BaMgO2 [Cmcm], vacant Mg site by r2SCAN with HSE06 band edges → number of unpaired electrons (q = +2) 2, number of unpaired electrons (q = +1) 1, number of unpaired electrons (q = 0) 0.00, number of unpaired electrons (q = -1) 1, number of unpaired electrons (q = -2) 0.00
AlSr2Te5Y [Cmc21], Zr dopant on an Y site by r2SCAN+rVV10 with HSE06 band edges (remark: further charges may be stable) → number of unpaired electrons (q = +1) 0.00, number of unpaired electrons (q = 0) 1
AsGeSe [Pnna], vacant As site by r2SCAN+rVV10 with HSE06 band edges → number of unpaired electrons (q = +2) 1, number of unpaired electrons (q = +1) 0.00, number of unpaired electrons (q = 0) 1, number of unpaired electrons (q = -1) 0.00, number of unpaired electrons (q = -2) 1, number of unpaired electrons (q = -3) 0.00
PSSe3Y [P-1], Mg dopant on an Y site by r2SCAN+rVV10 with HSE06 band edges (remark: further charges may be stable) → number of unpaired electrons (q = 0) 1, number of unpaired electrons (q = -1) 0.00
β-B4O7Sn, N dopant on an O site, 4b site (0.22, 0.87, 0.27) by r2SCAN with HSE06 band edges (remark: further charges may be stable) → number of unpaired electrons (q = 0) 1, number of unpaired electrons (q = -1) 0.00
α-N4Si3, Cr dopant on a Si site, Wyckoff 6c, x = 0.08, y = 0.51, z = 0 by r2SCAN with HSE06 band edges → number of unpaired electrons (q = +2) 0.00, number of unpaired electrons (q = +1) 1, number of unpaired electrons (q = 0) 2, number of unpaired electrons (q = -1) 3, number of unpaired electrons (q = -2) 4
O6Si2Zr [C2/c], F dopant on an O site, site (0.14, 0.26, 0.21), multiplicity 8, Wyckoff letter f by r2SCAN with HSE06 band edges (remark: further charges may be stable) → number of unpaired electrons (q = +1) 0.00, number of unpaired electrons (q = 0) 1, number of unpaired electrons (q = -1) 0.00
β-O5V2, vacant O site, Wyck. 2e, frac. coords [0.68, 0.25, 0.0] by r2SCAN+rVV10 with HSE06 band edges (remark: further charges may be stable) → number of unpaired electrons (q = +2) 0.00, number of unpaired electrons (q = +1) 1
Mo4O16Rb4Th [C2/c], vacant O site, site (0.18, 0.29, 0.08), multiplicity 8, Wyckoff letter f by r2SCAN with HSE06 band edges (remark: further charges may be stable) → number of unpaired electrons (q = +2) 0.00, number of unpaired electrons (q = +1) 1
MgCdSe2 [P3m1], N on Se's site, site 1b at 1/3 2/3 0.11 by r2SCAN+rVV10 with HSE06 band edges → number of unpaired electrons (q = +3) 0.00, number of unpaired electrons (q = +2) 1, number of unpaired electrons (q = +1) 0.00, number of unpaired electrons (q = 0) 1, number of unpaired electrons (q = -1) 0.00
Hf2N2S [Immm], Mn dopant on a Hf site by r2SCAN with HSE06 band edges (remark: further charges may be stable) → number of unpaired electrons (q = 0) 3, number of unpaired electrons (q = -1) 4, number of unpaired electrons (q = -2) 5
LaO12Y7 [C2/c], Zr dopant on an Y site, 4b site (0, 0.5, 0) by r2SCAN with HSE06 band edges (remark: further charges may be stable) → number of unpaired electrons (q = +1) 0.00, number of unpaired electrons (q = 0) 1
O8V2W [Cm], N dopant on an O site, 2a position with (x, y, z) = (0.9, 0, 0.11) by r2SCAN with HSE06 band edges → number of unpaired electrons (q = 0) 1, number of unpaired electrons (q = -1) 0.00
NaGaO2 [Pna21], Yb on Na's site by r2SCAN with HSE06 band edges (remark: further charges may be stable) → number of unpaired electrons (q = +2) 1, number of unpaired electrons (q = +1) 0.00
wurtzite-stannite Cu2MgS4Si, Si-on-Mg antisite by r2SCAN with HSE06 band edges (remark: further charges may be stable) → number of unpaired electrons (q = +2) 0.00, number of unpaired electrons (q = +1) 1, number of unpaired electrons (q = 0) 0.00, number of unpaired electrons (q = -2) 0.00
NdB3O6 [C2/c], Be on B's site, site 4e at 0 0.78 0.25 by r2SCAN with HSE06 band edges (remark: further charges may be stable) → number of unpaired electrons (q = 0) 1, number of unpaired electrons (q = -1) 0.00
PSrTe3 [P21/c], S dopant on a P site by r2SCAN+rVV10 with HSE06 band edges → number of unpaired electrons (q = +1) 0.00, number of unpaired electrons (q = -1) 0.00, number of unpaired electrons (q = -2) 1, number of unpaired electrons (q = -3) 0.00
In2O5Sr2 [C2/m], Sr-on-In antisite by r2SCAN with HSE06 band edges (remark: further charges may be stable) → number of unpaired electrons (q = 0) 1, number of unpaired electrons (q = -1) 0.00
Ca2HfO6Zr [P21/c], Ca-on-Zr antisite by r2SCAN with HSE06 band edges (remark: further charges may be stable) → number of unpaired electrons (q = 0) 0.00, number of unpaired electrons (q = -1) 1, number of unpaired electrons (q = -2) 0.00
At5Br3K8 [R-3m], Se dopant on a Br site by r2SCAN+rVV10 with HSE06 band edges (remark: further charges may be stable) → number of unpaired electrons (q = 0) 1, number of unpaired electrons (q = -1) 0.00
Ag2BaF6Pd [C2/m], O dopant on a F site, on the 8j site with fractional coordinates 0.08, 0.26, 0.37 by r2SCAN with HSE06 band edges → number of unpaired electrons (q = +1) 2, number of unpaired electrons (q = 0) 1, number of unpaired electrons (q = -1) 0.00
YAB (Al3B4O12Y), Al-on-Y antisite by r2SCAN with HSE06 band edges → number of unpaired electrons (q = 0) 0.00, number of unpaired electrons (q = -1) 1, number of unpaired electrons (q = -2) 0.00
2H-MoS2, Bi dopant on a Mo site by r2SCAN+rVV10 with HSE06 band edges → number of unpaired electrons (q = 0) 1, number of unpaired electrons (q = -2) 1
BaH2O4Sn2 [P21/m], N dopant on an O site, Wyck. 2e, frac. coords [0.79, 0.25, 0.71] by r2SCAN+rVV10 with HSE06 band edges (remark: further charges may be stable) → number of unpaired electrons (q = 0) 1, number of unpaired electrons (q = -1) 0.00